First-principles data

triclinic RuP4, electron carriers | r2SCAN + spin-orbit coupling (remark: The undoped crystal's own electrons and holes change the coefficient by 10 μV/K or more up to 10¹⁸ per cm³ at 900 K, and the second set's often at heavier doping and lower temperature too. Those values hang on the gap, and on giving electrons and holes the same relaxation time. r2SCAN usually makes a gap too narrow. HSE06 gives these bands a gap of 1.92 eV) | Seebeck coefficient at 600 K (doping 1e+18 per cm³) -635 μV/K | Seebeck coefficient at 600 K (doping 1e+19 per cm³) -439 μV/K | Seebeck coefficient at 600 K (doping 1e+20 per cm³) -256 μV/K | Seebeck coefficient at 600 K (doping 1e+21 per cm³) -115 μV/K
Mo4GaS8 [F-43m, no. 216], W_Mo, 6.25% W-doped | HSE06 hybrid DFT (remark: doubtful) | net spin moment of the cell 4 μB
Hf5Sn3N [P63/mcm] | r2SCAN meta-GGA | electrons per atom (filled shells, N 2p) 4.1 | band centre from the Fermi level (filled shells, N 2p) -4.99 eV
VRhPtZn [P4mm] | r2SCAN meta-GGA | permittivity at 633 nm (ε1) -3.3 | permittivity at 633 nm (ε2) 31
VPd2Pt8 [C2/m, no. 12] | r2SCAN meta-GGA | nearest neighbours (V–Pt) 2.67 Å | nearest neighbours (Pt–Pt) 2.69 Å | nearest neighbours (Pd–Pt) 2.76 Å
Cs6CaCl8 [R-3] | r2SCAN+rVV10 | hole mass (in the ab plane) 7.3 m_e | hole mass (along c) 23 m_e
Bi2Se2S [Pnma, no. 62], Se_S | r2SCAN+rVV10 with HSE06 band edges (remark: further charges may be stable) | transition level above valence band (+2/0) 0.24 eV | transition level below conduction band (+2/0) 1.29 eV
SrYS2 [R-3m, no. 166] | r2SCAN meta-GGA | permittivity at 633 nm (ε1) -1.2 | permittivity at 633 nm (ε2) 1.2
RbNaPa2S5 [I4/mcm] | r2SCAN+rVV10 | sizes of spin moments (with spin-orbit coupling, Pa) 0.71 μB | net spin moment (with spin-orbit coupling) 1.87 μB per formula unit
Li4CoIrO6 [C2] | r2SCAN+U | volume 8.6 Å³/atom
CrO2Cl2 [P21, no. 4] | r2SCAN+rVV10 | field gradient Vzz (Cr) -5.27 ×10²¹ V/m² | field gradient's asymmetry (Cr) 0.27 | quadrupole coupling size (Cr) 19.1 MHz | highest NQR line (Cr) 9.67 MHz
BaBi2F12 [P1, no. 1] | r2SCAN+rVV10 and r2SCAN | largest longitudinal e 0.74 C/m² | size of hydrostatic d 7.8 pC/N | largest thickness coupling k2 15.0 % | largest clamped film e31f 0.62 C/m² | largest harvesting figure 5.7 GPa
junction between gallium antimonide and In0.5Ga0.5As0.75Sb0.25, pseudomorphic on GaSb(001) | HSE06 + spin-orbit coupling | electron barrier from the first layer into the second -0.702 eV | hole barrier from the first layer into the second 0.278 eV | theoretical first layer's gap 0.589 eV | theoretical second layer's gap 0.165 eV
LiMnAsO4 [Pnma, no. 62] | r2SCAN+U and HSE06 | strongest infrared line 758 cm-1 | strongest infrared line's intensity 556 km/mol | total infrared intensity 3570 km/mol | highest polar longitudinal frequency 901 cm-1
GaPS2TeSe [P1, no. 1] | PET-OMAD-S (machine-learned potential) | shear modulus (Hill average) 13.82 GPa | Young's modulus (Hill average) 34.39 GPa | Poisson's ratio (Hill average) 0.244 | longitudinal speed of sound in a polycrystal 3.169 km/s | transverse speed of sound in a polycrystal 1.843 km/s | elastic Debye temperature 207.5 K
V3SiC [Cmcm, no. 63] | r2SCAN meta-GGA | thermal expansion at 300 K (a) -0.2 ppm/K | thermal expansion at 300 K (b) 15.6 ppm/K | thermal expansion at 300 K (c) 5.8 ppm/K
VSe4 [C2/c, no. 15], (10-1) facet, terminated by Se over 2 Se and Se | r2SCAN+rVV10 | moment within spheres of topmost atoms (V) 1.17 μB
VOF [P2/m, no. 10] | HSE06 hybrid DFT | sizes of the largest moments within atomic spheres (V) 1.58 μB
MnNi7 [Fm-3m] | PBEsol+DMFT | largest lasting moment of a d shell in the paramagnet 3.585 μB | largest instantaneous moment of a d shell 3.734 μB
BiMg2AlO6 [R3, no. 146], electron carriers | r2SCAN + spin-orbit coupling | highest power factor over relaxation time (300 K) 2.6 ×10¹⁰ W/(m K² s) | highest power factor over relaxation time (600 K) 6.9 ×10¹⁰ W/(m K² s) | highest power factor over relaxation time (900 K) 12 ×10¹⁰ W/(m K² s)
Ni8PdS8 [Fm-3m] | r2SCAN meta-GGA | magnetic moment 0.00 μB/atom
K2TlGa3I6 [C2/m, no. 12] | r2SCAN+rVV10 | mean Bader basin volume (K) 22.3 Å³ | mean Bader basin volume (Tl) 33.8 Å³ | mean Bader basin volume (Ga) 25.3 Å³ | mean Bader basin volume (I) 51.6 Å³
MgV4O4(PO4)4 [P-1, no. 2] | r2SCAN+U | nearest neighbours (P–O) 1.51 Å | nearest neighbours (V–O) 1.66 Å | nearest neighbours (Mg–O) 2.00 Å
ordered Zr0.75Ti0.25O2 [I-42m, no. 121], Nb_Zr, 4d site at (0, 0.5, 0.25) | r2SCAN with HSE06 band edges (remark: further charges may be stable) | zero phonon line (hole capture at charge 0) 3.94 eV | relaxation energy (hole capture at charge 0) 0.87 eV | mean phonon energy (hole capture at charge 0) 83 meV | emission peak if radiative (hole capture at charge 0) 3.07 eV